According to r²SCAN, SrCu2GaS4 [I-42m, tetragonal] (remark: metallic, and in good metals electrons carry most of the heat) has a bulk over shear modulus of 2.31, a longitudinal sound speed of 4.92 km/s, a transverse sound speed of 2.58 km/s, a mean sound speed of 2.88 km/s, a Debye temperature of 317 K and a minimum lattice thermal conductivity of 0.77 W/(m K).
According to r²SCAN, K3NaFe2O8 [C2/c, monoclinic] has a volume of 15.5 Å³ per atom.
At the r2SCAN+rVV10 level, Rb(O2)F2 [P-1, triclinic] shows an energy above hull of 65 meV/atom, a cohesive energy of 2.87 eV/atom and a density of 3.02 g/cm³.
According to LDA, TiMo2TaS8 [P-6m2, hexagonal] (remark: doubtful: it includes the strain energy of another functional's geometry) has an energy of formation of -1.26 eV per atom.
According to r²SCAN, Ag2Cu2TiS4 [I-42m, tetragonal] has a volume of 19.9 Å³ per atom.
At the HSE level, IrVI6 [P-31m] shows a sizes of the largest moments within atomic spheres (V) of 1.96 μB.
At the r²SCAN level, GaRuSbO6 [P42nm, tetragonal] (300 K) shows a lattice thermal conductivity within one 100 nm grain (a) of 14 W/(m K), a lattice thermal conductivity within one 100 nm grain (b) of 14 W/(m K) and a lattice thermal conductivity within one 100 nm grain (c) of 17 W/(m K).
According to r2SCAN+rVV10, CsK2Ag3Bi2 [R-3m] has a rms displacement along one axis at 298 K (Cs) of 0.161 Å, a rms displacement along one axis at 298 K (K) of 0.164 Å, a rms displacement along one axis at 298 K (Ag) of 0.162 Å and a rms displacement along one axis at 298 K (Bi) of 0.132 Å.